Simulation summary

Formula, Symmetry, Functional, Result
pyrite-type platinum diantimonide, Pa-3, r2SCAN+D4, unit cell volume (Z = 4) 272.3 Å³; volume per atom 22.69 Å³
CsKOsO4, I-4, hybrid DFT (HSE06), unit cell volume 370.7 Å³; number of formula units Z 2
RbCd4P2As, R-3m, hybrid DFT (HSE06), "unit cell volume (hexagonal axes, Z = 3) 629.4 Å³"
Hf2CN, P4/mmm, PET-OMAD-S (machine-learned potential), unit cell volume 47.15 Å³; number of formula units Z 1
La2Ru2Al, C2/c, hybrid DFT (HSE06), unit cell volume (20 atoms) 440.6 Å³; volume per atom 22.03 Å³
YCu2GeSi, I4mm, DFT (PBEsol), unit cell volume 157.7 Å³; number of atoms in the cell 10; volume per atom 15.77 Å³
In6PSb5, Pmmm, DFT (PBEsol), unit cell volume 299.7 Å³; number of formula units Z 1
Pd12Ag6Tl, R-3, DFT (r2SCAN), unit cell volume (hexagonal axes) 908.0 Å³; number of formula units Z 3